Simulation summary

TaNiSi [F-43m] (at 20 GPa) was studied in HSE12s, where its calculated band gap equals 0.0 eV.
FeRhIrZn [F4̄3m] was studied in r2SCAN, where its sizes of spin moments (with spin-orbit coupling, Fe) equals 3.36 μB, its sizes of spin moments (with spin-orbit coupling, Rh) equals 0.57 μB, its sizes of spin moments (with spin-orbit coupling, Ir) equals 0.49 μB and its net spin moment (with spin-orbit coupling) equals 4.27 μB per formula unit.
AlTiTaO6 [P321] was studied in r2SCAN, where its volume equals 10 Å³/atom.
Ni₄Rh₂Pt₃ [C2/m] was studied in r2SCAN, where its site moments (Rh) equals 0.78 μB.
Within r2SCAN, the (0001) face of BaTiRuO₆ [P312] (terminated by half a layer of Ba over 3 O, from the bulk band edges) is found to have a surface ionization energy of 3.7 eV.
Mg₃Cd [Fm3̄m] (lattice fixed to that of Mg₃Nd) was studied in SOGGA, where its density of states within about 0.2 eV of the Fermi level equals 0.426 states/eV per atom and its mean Fermi velocity equals 12.43 10⁵ m/s.
A F-on-O substitution (FO) (next to 2 Ir and 1 W) in IrWO₅ [Amm2] (1 out of 20) was studied in r²SCAN-L (remark: doubtful: it includes the strain energy of another functional's geometry), where its substitution energy equals 0.0 eV.
Within r²SCAN+rVV10, C₁₀H₆Cl₆N₂Zn [P4̄b2] is found to have a highest phonon frequency of 3205 cm-1, a mean phonon frequency of 852 cm-1, a Debye temperature of the mean phonon frequency of 1634 K, a widest phonon gap of 1599 cm-1, a zero point energy of 158.4 meV/atom and an isochoric specific heat at 298 K of 0.730 J/(g K).